Computed values

- orthorhombic Sn3Te2Se in Pnma: strained cells' stresses (r2SCAN+rVV10) longitudinal modulus, as AMSET was given it 48 GPa
- monoclinic copper germanium sulphide in Cc: strained cells' stresses (r2SCAN) longitudinal modulus, as AMSET was given it 131 GPa
- triclinic Pb7Bi4Te13 in P-1, temperature: 600, carriers: electrons, doping: 19: strained cells' stresses (r2SCAN+rVV10) longitudinal modulus, as AMSET was given it 60 GPa
- monoclinic Cu2ZnSiTeSe3 in Cm: strained cells' stresses (r2SCAN+rVV10) longitudinal modulus, as AMSET was given it 110 GPa
- rhombohedral Ge5Te4Se in R3m, temperature: 600, bands: hse06, carriers: electrons, doping: 19: strained cells' stresses (r2SCAN+rVV10) longitudinal modulus, as AMSET was given it 69 GPa
- tetragonal BaPd2O3 in I4_1/amd, temperature: 900, bands: hse06, carriers: electrons, doping: 19: strained cells' stresses (r2SCAN) longitudinal modulus, as AMSET was given it 148 GPa
- monoclinic Sn3S4 in C2/m: strained cells' stresses (r2SCAN+rVV10) longitudinal modulus, as AMSET was given it 68 GPa
- monoclinic KNaAl2Sb8 in P2_1/m: strained cells' stresses (r2SCAN+rVV10) longitudinal modulus, as AMSET was given it 49 GPa
- BaSe3 in P-421m, temperature: 600, bands: hse06, carriers: electrons, doping: 19: strained cells' stresses (r2SCAN+rVV10) longitudinal modulus, as AMSET was given it 68 GPa